With PBEsol+DMFT, we obtain for a 2D sheet of monoclinic Zr2VTe6 (space group C2/m, No. 12) (2L) an electronic heat capacity coefficient γ of 62.091 mJ/(mol K²).

Calculations on tetragonal NiRh3 (space group I4/mmm, No. 139) with r²SCAN yield an energy above hull of 16 meV/atom, a cohesive energy of 5.23 eV/atom, a states at Fermi level of 1.05 per eV per atom, an unenhanced Sommerfeld coefficient of 9.92 mJ/(mol K²) and a density of 11.67 g/cm³.

Calculations on Li4LaAg5 (space group P4/mmm) with r²SCAN yield an energy above hull of 48 meV/atom, a cohesive energy of 2.62 eV/atom, a states at Fermi level of 0.42 per eV per atom, an unenhanced Sommerfeld coefficient of 9.8 mJ/(mol K²) and a density of 6.54 g/cm³.

With r²SCAN, we obtain for hexagonal scandium(III) tellurite (Sc2(TeO3)3) (space group P6_3/m, No. 176) a vibrational entropy (50 K) of 36 J/(mol K), a vibrational entropy (100 K) of 99 J/(mol K), a vibrational entropy (200 K) of 221 J/(mol K), a vibrational entropy (298 K) of 319 J/(mol K), a vibrational entropy (600 K) of 529 J/(mol K) and a vibrational entropy (1000 K) of 699 J/(mol K).

With PBEsol+DMFT, we obtain for cubic HfCoNiGa (space group F-43m, No. 216) an electronic heat capacity coefficient γ of 13.764 mJ/(mol K²).

Calculations on orthorhombic Mg4AuIn (space group Pmmm, No. 47) with r²SCAN yield an energy above hull of 89 meV/atom, a cohesive energy of 2.36 eV/atom, a states at Fermi level of 0.35 per eV per atom, an unenhanced Sommerfeld coefficient of 5.04 mJ/(mol K²), a density of 5.10 g/cm³ and a formation energy with spin-orbit coupling of -0.255 eV/atom.

With r²SCAN, we obtain for orthorhombic Mg4CoIn (space group Immm, No. 71) an energy above hull of 58 meV/atom, a cohesive energy of 2.34 eV/atom, a states at Fermi level of 0.22 per eV per atom, an unenhanced Sommerfeld coefficient of 3.12 mJ/(mol K²) and a density of 3.69 g/cm³.

Calculations on rhombohedral Sr2MgRhZn6 (space group R-3m, No. 166) with r²SCAN yield an energy above hull of 70 meV/atom, a cohesive energy of 2.21 eV/atom, a states at Fermi level of 0.51 per eV per atom, an unenhanced Sommerfeld coefficient of 11.9 mJ/(mol K²) and a density of 5.33 g/cm³.